{"compound": "Ga6Se", "space_group": "Cmcm", "method": "r²SCAN", "volume of the conventional unit cell (56 atoms) [Å³]": 1326}
{"compound": "Al₅NaK₄Te₁₀", "space_group": "P1", "method": "HSEsol", "volume of the conventional unit cell [Å³]": 1390, "number of formula units Z": 2}
{"compound": "In₂Au₈Mg", "space_group": "C2/m", "method": "r²SCAN", "volume of the conventional unit cell (22 atoms) [Å³]": 401.3}
{"compound": "GaIn₂Sb₃", "space_group": "P3m1", "method": "PET-OMat-S (machine-learned potential)", "volume of the conventional unit cell (6 atoms) [Å³]": 206.5}
{"compound": "Al₂PtHf₆", "space_group": "P6̄2m", "method": "HISS", "volume of the conventional unit cell (Z = 1) [Å³]": 182.1, "volume per atom [Å³]": 20.23}
{"compound": "AlGaMgO4", "space_group": "R3m", "method": "GGA-PBEsol", "volume of the conventional unit cell (hexagonal axes) [Å³]": 217.0, "number of formula units Z": 3}
{"compound": "SrICl", "space_group": "P2₁/m", "method": "r²SCAN+rVV10", "volume of the conventional unit cell (Z = 2) [Å³]": 222.1}
{"compound": "OsRh31Ge16", "space_group": "Pm", "method": "r²SCAN", "volume of the conventional unit cell (48 atoms) [Å³]": 667.2}
{"compound": "CuBaSb", "space_group": "P6̄m2", "method": "GGA-PBEsol", "volume of the conventional unit cell (Z = 1) [Å³]": 84.07}
{"compound": "cubic perovskite MgKBr₃", "method": "HSE06", "volume of the conventional unit cell [Å³]": 150.6, "number of formula units Z": 1, "volume per atom [Å³]": 30.12}
{"compound": "BiSc₂LaO₆", "space_group": "R3", "method": "GGA-PBEsol", "volume of the conventional unit cell (hexagonal axes, Z = 3) [Å³]": 399.6}
{"compound": "Ta₃HfBe₈", "space_group": "Fmmm", "method": "GGA-PBEsol", "volume of the conventional unit cell [Å³]": 555.7, "number of atoms in the cell": 48}
{"compound": "Cr₈WTaHf₂", "space_group": "P4̄m2", "method": "MS-B86bl", "volume of the conventional unit cell [Å³]": 164.9, "number of formula units Z": 1}
{"compound": "perovskite KNiF3", "space_group": "Pm-3m", "method": "optB88-vdW", "volume of the conventional unit cell [Å³]": 64.95, "number of formula units Z": 1}
{"compound": "Au₄Co₁₅Sb", "space_group": "P4/mmm", "method": "GGA-PBE", "volume of the conventional unit cell [Å³]": 255.0, "number of formula units Z": 1}
{"compound": "tantalum(V) oxybromide (TaOBr₃)", "space_group": "Aem2", "method": "HSE06+D3", "volume of the conventional unit cell (Z = 4) [Å³]": 718.7, "volume per atom [Å³]": 35.93}